{"compound": "SrWO4", "space_group": "P4/nbm", "system": "interstitial H", "method": "HSE06", "remark": "further charges may be stable", "(+1/-1) thermodynamic transition level above the valence band edge [eV]": 4.16, "(+1/-1) thermodynamic transition level below the conduction band edge [eV]": 1.17}
{"compound": "VF4", "space_group": "P21/c", "method": "r2SCAN+U+rVV10", "frequency of the highest phonon mode [cm^-1]": 869, "zone-center wavenumber ν_LO of the highest longitudinal mode [cm^-1]": 866, "average phonon frequency [cm^-1]": 328, "first-moment Debye temperature [K]": 629, "maximum phonon gap [cm^-1]": 49, "ZPVE [meV atom⁻¹]": 61.0}
{"compound": "CuEuSb", "space_group": "#194", "method": "r2SCAN", "CIE L*": 76, "CIELAB red-green coordinate a*": -5, "CIE b*": 5, "CIELAB chroma C*": 7}
{"compound": "SeSnTe", "space_group": "#12", "system": "at 600 kelvin", "method": "r2SCAN+rVV10", "κ_L [W m⁻¹ K⁻¹]": 1.6, "κ_L (isotopically pure) [W m⁻¹ K⁻¹]": 1.6, "lattice thermal conductivity at a grain size of 100 nm [W m⁻¹ K⁻¹]": 1.3, "phononic thermal diffusivity [mm²/s]": 1.2, "constant-volume heat capacity [MJ/(m³ K)]": 1.39, "heat-capacity-weighted phonon–phonon linewidth in per cent of frequency": 5.3}